We ran PET-OMat-S (machine-learned potential) on zinc-blende SnC [F-43m] and found that its unit cell volume (8 atoms) is 131.3 Å³ and its volume per atom is 16.41 Å³.

When ordered Ta0.75Nb0.25Pd2 [Immm, #71] is calculated with r2SCAN meta-GGA, the volume of the conventional unit cell is 379.6 Å³ and the number of atoms in the cell is 24.

We ran PET-OMAD-S (machine-learned potential) on Ga4PAs3 [Pm, #6] and found that its unit cell volume is 176.2 Å³, its number of formula units Z is 1 and its volume per atom is 22.02 Å³.

When lithium perrhenate (LiReO4) [I41cd, #110] is calculated with r2SCAN meta-GGA, the volume of the conventional unit cell is 1408 Å³, the number of atoms in the cell is 96 and the volume per atom is 14.67 Å³.

When paratellurite (tellurium dioxide) is calculated with SevenNet-0 (machine-learned potential), the cell volume V is 189.8 Å³ and the number of atoms in the cell is 12.

We ran DFT (PBEsol) on the barium strontium yttrium oxide BaSrY2O5 [Cm, #8] and found that its cell volume (18 atoms) is 296.1 Å³ and its volume per atom is 16.45 Å³.

We ran r2SCAN meta-GGA on the vanadium gallium carbide V3GaC [Cmcm, #63] and found that its cell volume is 239.8 Å³ and its number of formula units Z is 4.

When the Hf-Nb-Ga compound Hf3Nb2Ga3 [P63/mcm, #193] is calculated with PET-OMat-S (machine-learned potential), the unit-cell volume (Z = 2) is 299.2 Å³.

When the W-Nb compound WNb4 [C2/m, #12] is calculated with DFT (PBEsol), the unit cell volume (Z = 2) is 170.6 Å³.

We ran PET-OMat-S+D3(BJ) (machine-learned potential) on Cd4HgTe5 [Imm2] and found that its unit cell volume is 696.6 Å³ and its number of atoms in the cell is 20.

We ran r2SCAN meta-GGA on Cu6AlGaPtO8 [F-43m, #216] and found that its unit-cell volume is 836.9 Å³ and its number of atoms in the cell is 68.

When the potassium cobalt oxide K3CoO4 [Fmm2, #42] is calculated with r²SCAN+U, the conventional cell volume is 553.6 Å³ and the number of atoms in the cell is 32.

We ran MACE-MPA-0 (machine-learned potential) on Tl4In4I3ClBr4 [I4mm, #107] and found that its conventional cell volume is 1173 Å³ and its number of formula units Z is 2.

When the Fe-Mn-Ni compound FeMnNi3 [Cmcm, #63] is calculated with MEAM (force field) (remark: doubtful: it relaxed to a cell whose proportions differ from the given one's by over 8%), the unit cell volume (20 atoms) is 229.5 Å³.

We ran r²SCAN+SOC on the V-Rh compound V4Rh [I4/m, #87] and found that its cell volume V (10 atoms) is 131.7 Å³.

When cubic perovskite lanthanum titanium trioxide is calculated with PET-OMat-S (machine-learned potential), the volume of the conventional unit cell (5 atoms) is 62.03 Å³.

We ran r2SCAN meta-GGA on NiSbTe [P213, #198] and found that its unit-cell volume (Z = 4) is 255.1 Å³ and its volume per atom is 21.26 Å³.

When Pb3S2Te [P-3m1, #164] is calculated with PET-MAD-S 1.6 (machine-learned potential), the conventional cell volume (6 atoms) is 176.3 Å³ and the volume per atom is 29.39 Å³.

We ran HSE06 hybrid DFT on the rubidium copper chloride RbCuCl2 [P4/nmm, #129] and found that its volume of the unit cell (8 atoms) is 211.3 Å³ and its volume per atom is 26.42 Å³.

We ran r2SCAN meta-GGA on Sr2MgZn [R3m] and found that its unit cell volume (hexagonal axes) is 463.6 Å³ and its number of formula units Z is 3.

We ran DFT (PBEsol) on the Ag-Cu-Ga compound AgCuGa4 [P4/mmm, #123] and found that its unit cell volume is 103.4 Å³ and its number of atoms in the cell is 6.

We ran MACE-MPA-0 (machine-learned potential) on Al5P3AsSb [R3m, #160] and found that its volume of the conventional unit cell (hexagonal axes) is 681.3 Å³ and its number of formula units Z is 3.

When Ti3Mo5 [Cmmm] is calculated with PET-MAD-S 1.6 (machine-learned potential), the unit cell volume is 253.2 Å³, the number of atoms in the cell is 16 and the volume per atom is 15.83 Å³.

When the cesium magnesium hydride Cs4Mg3H10 [Cmce, #64] is calculated with r2SCAN meta-GGA, the volume of the conventional unit cell (Z = 4) is 1259 Å³ and the volume per atom is 18.52 Å³.

We ran HSE06 hybrid DFT on the magnesium mercury zinc telluride MgHg2ZnTe4 [R3m, #160] and found that its volume of the conventional unit cell (hexagonal axes, 24 atoms) is 799.4 Å³.

When the thallium lanthanum tin telluride TlLaSnTe3 [Imm2, #44] is calculated with r²SCAN+rVV10, the unit cell volume (12 atoms) is 421.9 Å³ and the volume per atom is 35.16 Å³.

We ran vdW-DF-cx on ReO3-type scandium fluoride and found that its unit cell volume is 65.76 Å³, its number of formula units Z is 1 and its volume per atom is 16.44 Å³.

We ran DFT-LDA on NaLi2IrH6 [P-3m1] and found that its unit cell volume (Z = 1) is 109.0 Å³.

When the niobium molybdenum nitride NbMoN2 [P3m1, #156] is calculated with SevenNet-l3i5 (machine-learned potential), the cell volume V (8 atoms) is 85.54 Å³ and the volume per atom is 10.69 Å³.

We ran r2SCAN meta-GGA on ordered Hf0.25Zr0.75Se2 [C2/m, #12] and found that its cell volume (24 atoms) is 625.9 Å³ and its volume per atom is 26.08 Å³.

When the strontium gallium tantalum nitride Sr2GaTaN4 [P4mm, #99] is calculated with DFT (PBEsol), the volume of the unit cell is 119.4 Å³ and the number of atoms in the cell is 8.

We ran r2SCAN meta-GGA on the copper gallium oxide Cu3GaO6 [Cmmm, #65] and found that its conventional cell volume is 195.4 Å³, its number of atoms in the cell is 20 and its volume per atom is 9.770 Å³.